{"formula": "antiperovskite tetramanganese nitride", "sg": "#221", "xc": "PET-OMat-S (machine-learned potential)", "cell volume V (Z = 1) [Å³]": 52.60}
{"formula": "SrLa₂O₄", "sg": "#227", "xc": "DFT-HSE06", "cell volume (56 atoms) [Å³]": 1092}
{"formula": "SrTiO3", "sg": "Amm2", "xc": "DFT-PBEsol", "volume of the unit cell [Å³]": 118.4, "number of formula units Z": 2}
{"formula": "SnGeTe2", "sg": "Cm", "xc": "DFT (LDA)", "unit cell volume (8 atoms) [Å³]": 221.0}
{"formula": "MgRh₃Ir₂", "sg": "#12", "xc": "DFT-r2SCAN", "volume of the conventional unit cell [Å³]": 170.0, "number of atoms in the cell": 12}
{"formula": "Zr₃MoSe₆", "sg": "#148", "xc": "DFT-PBEsol", "cell volume V (hexagonal axes, 30 atoms) [Å³]": 638.4, "volume per atom [Å³]": 21.28}
{"formula": "Hg3MgS4", "sg": "P-43m", "xc": "MS1", "unit cell volume [Å³]": 202.4, "number of atoms in the cell": 8}
{"formula": "Ba3Mg3In2Ga", "sg": "P-62m", "xc": "DFT-PBEsol", "unit cell volume [Å³]": 280.0, "number of formula units Z": 1, "volume per atom [Å³]": 31.11}
{"formula": "Cd2GeSiAs4", "sg": "I-42m", "xc": "DFT-r2SCAN", "cell volume [Å³]": 396.1, "number of formula units Z": 2}
{"formula": "Nb₃V", "sg": "#63", "xc": "DFT-r2SCAN", "cell volume V (Z = 4) [Å³]": 274.6, "volume per atom [Å³]": 17.16}
{"formula": "Ca₂LaInSe₃S", "sg": "#6", "xc": "DFT-HSE06", "cell volume V [Å³]": 222.7, "number of atoms in the cell": 8, "volume per atom [Å³]": 27.84}
{"formula": "ordered GaAs₀.₆₂₅Sb₀.₃₇₅", "sg": "#160", "xc": "DFT-r2SCAN", "volume of the conventional unit cell (hexagonal axes, 48 atoms) [Å³]": 1201}